DFT results

| formula | space group | theory | MAE per unit volume [MJ/m³] | magnetocrystalline energy [meV per magnetic atom] |
|---|---|---|---|---|
| MnPdPtCu | F-43m | r2SCAN+SOC | 1.80 | 0.63 |